Simulation summary

GFN1-xTB (tight binding) predicts that orthorhombic B$_{4}$P$_{2}$AsSb (Pmm2) (at 10 GPa) has an atomic volume of 12.5 Å3/atom.